First-principles data

Crystal & Symmetry & Theory & Calculated band-gap energy [eV] \\
\hline
K2NiF4-type dicalcium silicate & I4/mmm & HSE06 & 6.1 \\